Computed values

compound  space group  theory  result
CaMg14FeO16  Pmmm  r²SCAN+U  unit cell volume (Z = 1) 310.4 Å³; volume per atom 9.700 Å³
Ru5RhAl6  P4/mmm  PET-OMat-S (machine-learned potential)  unit cell volume 162.6 Å³; number of formula units Z 1
InGa2AlO6  #146  LDA  unit cell volume (hexagonal axes) 296.2 Å³; number of formula units Z 3; volume per atom 9.874 Å³
Ni2CrTaO6  #146  PBEsol  unit cell volume (hexagonal axes, 30 atoms) 298.7 Å³; volume per atom 9.958 Å³
ScSbTe3  P21/m  r²SCAN+rVV10  unit cell volume (10 atoms) 319.3 Å³
Nb4Ni4Si7  I4/mmm  PBE  unit cell volume 801.6 Å³; number of atoms in the cell 60; volume per atom 13.36 Å³
Tl3Ni2PaO6  #12  r²SCAN+U  unit cell volume 353.0 Å³; number of formula units Z 2; volume per atom 14.71 Å³
ZrTiMn2Co2  #115  MACE-MPA-0 (machine-learned potential)  unit cell volume 160.1 Å³; number of atoms in the cell 12; volume per atom 13.34 Å³
Co2Pd4Ni5  #12  EAM (force field)  unit cell volume (Z = 2) 276.9 Å³
hcp cobalt  #194  TM  unit cell volume 20.90 Å³; number of atoms in the cell 2
LaNi2Sn2  I4/mmm  RPBE  unit cell volume 217.1 Å³; number of atoms in the cell 10
ScGa  #63  r²SCAN  unit cell volume (8 atoms) 159.3 Å³